{"formula": "delafossite palladium cobalt oxide", "case": "neutral V_Pd defect, in the palladium-rich limit", "xc": "r²SCAN+U", "unrelaxed defect formation energy [eV]": 1.76, "total magnetic moment change ΔM [μ_B]": 0.0}
{"formula": "Cu17In2", "sg": "R-3m", "case": "neutral V_In defect, in the indium-rich limit", "xc": "r²SCAN", "unrelaxed defect formation energy [eV]": 1.91}
{"formula": "TaNb2S6H3", "sg": "Cm", "case": "lattice fixed to that of TaNb2Se6H3", "xc": "SevenNet-0+D3(BJ) (machine-learned potential)", "lowest ω_opt(Γ) (< 0 if imaginary) [cm-1]": 66.35}
{"formula": "CaPdPO6", "sg": "P312", "case": "-2.4% (0001) biaxial strain", "xc": "HISS", "remark": "doubtful: the average over energy may be far from the value at the Fermi level itself, and can even change the other way", "D(E) averaged from about 0.2 eV below to about 0.2 eV above E_F [states/eV per atom]": 0.468}
{"formula": "beta-cupric pyrophosphate", "xc": "r²SCAN", "electron DOS effective mass [m_0]": 13, "effective density of states for electrons at room temperature [cm^-3]": 1.1e+21, "ΔE to next CB (same spin) [eV]": 0.00, "hole effective mass [m_0]": 6.5, "hole DOS effective mass [m_0]": 11, "effective density of states for holes at room temperature [cm^-3]": 9.2e+20}
{"formula": "Mg3Se2S", "sg": "Cc", "case": "Br_Se defect, site at 0.38 0.08 0.13, multiplicity 4, Wyckoff letter a", "xc": "r²SCAN+rVV10 with HSE06 band edges", "trap level E_t − E_v (+1/0) [eV]": 3.77, "donor ionization energy (+1/0) [eV]": 0.08}
{"formula": "CrSbS4", "sg": "C2/m", "case": "at 300 K", "xc": "r²SCAN+rVV10", "grain-interior phonon thermal conductivity parallel to a at 100 nm grain size [W m-1 K-1]": 1.3, "b-axis lattice thermal conductivity of a single 100 nm grain [W m-1 K-1]": 17, "single-grain lattice thermal conductivity κ_l (c axis, 100 nm grain) [W m-1 K-1]": 11}
{"formula": "C7H8MnO7", "sg": "P3221", "xc": "r²SCAN+rVV10", "hydrostatic pressure coefficient of the energy gap [meV/GPa]": -122, "theoretical V(dE_g/dV) [eV]": 3.75, "theoretical hydrostatic deformation potential of the lowest direct gap (dE/d ln V) [eV]": 3.71, "logarithmic volume derivative of the magnetic moment": 0.07, "hydrostatic bulk modulus [GPa]": 30.7}